Calculated properties

[DFT (r2SCAN)] Zr2AlGe3 [Amm2]: Bader partial charge averaged over Zr sites = 1.35 e, Bader partial charge averaged over Al sites = 0.68 e, Bader partial charge averaged over Ge sites = -1.13 e
[r²SCAN+rVV10] La3SbTe2 [P-3m1]: average volume of lanthanum atoms by Bader partitioning = 24.7 Å3, average volume of antimony atoms by Bader partitioning = 43.9 Å3, average volume of tellurium atoms by Bader partitioning = 43.3 Å3
[DFT (r2SCAN)] NbPd2Zn3 [P4/mmm]: CIELAB lightness L* = 80, a* (CIELAB colour) = 6, yellowness (b*) = 7, chroma in the CIE L*a*b* colour space = 9
[DFT (PBEsol)] Ba3Rh2BiO9 [P-3m1], neutral O monovacancy (next to 1 Rh), pure-element reservoirs, 30-atom supercell: ΔEf = 2.09 eV
[hybrid DFT (HSE06)] AgPbSeF [P4/nmm] (remark: doubtful): electron effective mass m* = 0.30 m_0
[DFT (PBEsol)] RuPd3Ge4 [Pm]: mean atomic volume = 15.4 A^3/atom
[r²SCAN+rVV10] RbLuS2 [R-3m]: dE_g/dP = -54.7 meV/GPa, theoretical band gap volume deformation potential = 2.81 eV, B = 51.4 GPa
[DFT (r2SCAN)] RbBa2BiO5 [Immm]: root-mean-square displacement of Rb along one axis at 0 K = 0.057 Å, root-mean-square displacement of Ba along one axis at 0 K = 0.036 Å, root-mean-square displacement of Bi along one axis at 0 K = 0.027 Å, root-mean-square displacement of O along one axis at 0 K = 0.067 Å
[DFT (r2SCAN)] Sr3Pd3Al8 [Immm]: unscreened Drude plasma energy = 3.58 eV, minimum Drude plasma frequency over polarization directions = 3.26 eV, ħω of the lowest plasmon = 12.75 eV, plasmonic quality factor −ε1/ε2 at 633 nm = 0.28, solar absorptance αs (opaque) = 41 %, luminous transmittance T_lum for a 10 nm thin film = 25 %
[r²SCAN+rVV10] Sr2C2At [C2/c]: plasma energy ħω_p = 2.21 eV, square root of the mean-square Fermi velocity = 3.08 ×10⁵ m/s, resistivity–mean free path product (ρλ) = 33.4 ×10⁻¹⁶ Ω m², ħω_p,min = 1.44 eV, largest intraband plasma frequency = 2.61 eV, best-axis ρλ = 25.9 ×10⁻¹⁶ Ω m²
[DFT (PBEsol)] Hf3TiSn2 [Fmm2]: mean atomic volume = 20.9 A^3/atom
[DFT (r2SCAN)] Co8Zn [I4/mmm]: ρλ product along the least favorable axis = 10.7 ×10⁻¹⁶ Ω m², degree of spin polarization of the current = 63 %